r2SCAN gives CrCuKS3 (Cmcm) (remark: the magnetic order is undecided) a net magnetic moment of 2.13 μB per formula unit. r2SCAN gives TlCs3F6 (Fm-3m) a net magnetic moment of 0.00 μB per formula unit. r2SCAN gives Ni6CrTa (Pmm2) a net magnetic moment of 0.00 μB per formula unit. r2SCAN predicts that MgZr7C4Bi2H4 (R-3m) has a net magnetic moment of 0.00 μB per formula unit. PBEsol gives Mn5FeGeGa (Amm2) (remark: another spin order may be lower) a net magnetic moment of 8.61 μB per formula unit. r2SCAN+U predicts that CrMg2O4 (C2/c) has a net magnetic moment of 2.00 μB per formula unit. r2SCAN predicts that Ir3HfB4 (P6_3/m) has a net magnetic moment of 0.00 μB per formula unit. r2SCAN gives Mo5TaK2Te6 (Pm) a net magnetic moment of 0.00 μB per formula unit. rev-vdW-DF2 gives Mo2ReSe4Te2 (P3m1) a net magnetic moment of 0.38 μB per formula unit. r2SCAN+rVV10 gives FeRbSe2 (I-42d) a net magnetic moment of 0.00 μB per formula unit. PBE predicts that L10 PdMn (remark: not the ground state) has a net magnetic moment of 4.44 μB per formula unit. PBEsol predicts that Zn2CaSi4As6 (P312) has a net magnetic moment of 0.00 μB per formula unit.